[PET-OMAD-S (machine-learned potential)] W2C (space group P-31m, trigonal): cell volume V (Z = 3) = 111.2 Å³
[DFT-PBEsol] Mg4Cd2Y3Ag3 (space group Imm2, orthorhombic): cell volume V (24 atoms) = 504.1 Å³
[DFT-r2SCAN] cubic Laves phase GdAl2: cell volume V (Z = 8) = 489.0 Å³
[DFT (LDA)] D022 NbAl3: cell volume V (8 atoms) = 122.1 Å³
[DFT-r2SCAN] InSb: cell volume V (Z = 4) = 281.8 Å³, volume per atom = 35.22 Å³
[DFT-r2SCAN] Th3Pt3Sb4 (space group I-43d, cubic): cell volume V = 980.0 Å³, number of formula units Z = 4
[rev-vdW-DF2] Ta2Al (space group I4/mmm, tetragonal): cell volume V = 104.1 Å³, number of atoms in the cell = 6
[SevenNet-0+D3(BJ) (machine-learned potential)] NaLiTa2O6 (space group Pmm2): cell volume V = 124.8 Å³, number of atoms in the cell = 10
[DFT-HSE06] Li6BiTaO8 (space group P2, monoclinic): cell volume V = 156.5 Å³, number of formula units Z = 1
[DFT-PBEsol] Ga3Al2P2Sb3 (space group R3m): cell volume V (hexagonal axes, 30 atoms) = 755.9 Å³
[HSEsol] CsGaP (space group C2/m, monoclinic): cell volume V (12 atoms) = 340.1 Å³
[DFT-PBEsol] Sr2Ca2Si3GeN4 (space group Pm, monoclinic): cell volume V = 191.8 Å³, number of formula units Z = 1, volume per atom = 15.98 Å³
[MS2] SrMgZnSb2O8 (space group P3, trigonal): cell volume V (13 atoms) = 224.8 Å³
[DFT-PBE] FeZnPBr (space group Pm, monoclinic): cell volume V (Z = 1) = 74.94 Å³
[PET-OMAD-S (machine-learned potential)] TaCrC2 (space group P-6m2, hexagonal): cell volume V (Z = 1) = 45.55 Å³
[DFT-r2SCAN] cubic perovskite PbTiO3: cell volume V = 61.14 Å³, number of formula units Z = 1
[DFT-r2SCAN] Co3Al (space group Fm-3m, cubic): cell volume V = 181.0 Å³, number of atoms in the cell = 16
[r²SCAN+rVV10] C8H7BrO2 (space group P2_1, monoclinic): cell volume V = 368.3 Å³, number of formula units Z = 2
[DFT-PBE] Fe2Co3 (space group I4/mmm, tetragonal): cell volume V (Z = 2) = 112.3 Å³, volume per atom = 11.23 Å³
[DFT-HSE06] AgIn2NiBi2 (space group F222, orthorhombic): cell volume V = 542.2 Å³, number of formula units Z = 4
[PET-OMAD-S (machine-learned potential)] Y3N (space group R-3c, rhombohedral): cell volume V (hexagonal axes, 24 atoms) = 540.3 Å³, volume per atom = 22.51 Å³
[DFT-r2SCAN] NbTa2Mo (space group F-43m, cubic): cell volume V = 276.8 Å³, number of formula units Z = 4, volume per atom = 17.30 Å³
[DFT-PBEsol] Sc2AsSb (space group Fd-3m, cubic): cell volume V = 1413 Å³, number of formula units Z = 16
[MS0] Sc4IrAg3 (space group P4/mmm): cell volume V = 152.1 Å³, number of formula units Z = 1, volume per atom = 19.01 Å³
[SevenNet-l3i5 (machine-learned potential)] La2TiVS6 (space group Fm-3m): cell volume V (40 atoms) = 826.0 Å³
[PET-MAD-S 1.6+D3(BJ) (machine-learned potential)] ZnAlPS (space group R3m): cell volume V (hexagonal axes, Z = 3) = 236.8 Å³, volume per atom = 19.73 Å³
[DFT-PBEsol] Mg2Cd4ZnTe7 (space group R3m, rhombohedral): cell volume V (hexagonal axes, 42 atoms) = 1387 Å³
[PET-OMat-S (machine-learned potential)] Zr3SiC (space group Cmcm): cell volume V (20 atoms) = 344.0 Å³
[r²SCAN+rVV10+SOC] TiO2 (space group C2/m): cell volume V = 208.4 Å³, number of formula units Z = 6
[GFN1-xTB (tight binding)] WSSe (space group R3m): cell volume V (hexagonal axes) = 157.8 Å³, number of formula units Z = 3, volume per atom = 17.53 Å³
[DFT-r2SCAN] EuSc2O4 (space group Cmcm): cell volume V (Z = 4) = 346.6 Å³
[DFT (LDA)] SeO2 (space group Pmc2_1, orthorhombic): cell volume V = 157.0 Å³, number of atoms in the cell = 12